Computed values

Task: estimate the HSE06 result for a SnCr2ZnO6(01-15) slab (R3, rhombohedral) (top layer O, then Zn, from the bulk band edges).
Answer: surface ionisation energy 6.94 eV

Task: estimate the r2SCAN result for the (001) surface of Cu2CoSnSe4 (I-42m) (ending in half a plane of Cu over 2 Se, from the bulk band edges).
Answer: surface ionisation energy 4.97 eV

Q: What does r2SCAN give for an orthorhombic Sb2O3(100) slab (Pccn, orthorhombic)?
A: The surface ionisation energy is 5.43 eV.

Task: estimate the HSE06 result for the (001) surface of MgNiO2 (I41/amd) (ending in MgNiO2 over MgNiO2, from the bulk band edges).
Answer: surface ionisation energy 5.68 eV

Q: What does PBEsol give for a TiZr3O8(010) slab (Cmmm, orthorhombic) (slab thickness = 10.2 Å)?
A: The surface ionisation energy is 6.82 eV.

Q: What does r2SCAN give for a Sc2Ba2O5(010) slab (Cmmm, orthorhombic)?
A: The surface ionisation energy is 4.78 eV.

Task: estimate the r2SCAN result for an InLaF6(210) slab (Fm-3m, cubic) (top layer F, then F, F, LaInF2 and F, from the bulk band edges).
Answer: surface ionisation energy 10.78 eV

Q: What does r2SCAN+rVV10 give for the (001) surface of Cu2WTe4 (I-42m)?
A: The surface ionisation energy is 4.78 eV.

Task: estimate the r2SCAN result for the (100) surface of CaCu3Ti4O12 (Im-3).
Answer: surface ionisation energy 5.15 eV

Q: What does HSE06 give for an Al4Gd4O11(001) slab (Pm, monoclinic) (top layer 2 O, then Gd, Al2O and O, from the bulk band edges)?
A: The surface ionisation energy is 3.79 eV.

Q: What does HSE06 give for the (010) surface of In2CrTiF8 (P-1) (ending in half a plane of In over 2 F, from the bulk band edges)?
A: The surface ionisation energy is 4.87 eV.

Task: estimate the HSE06 result for a CuLa3SiS7(11-20) slab (P63, hexagonal) (top layer half a plane of Cu2Si2S2, then 2 S, from the bulk band edges).
Answer: surface ionisation energy 5.96 eV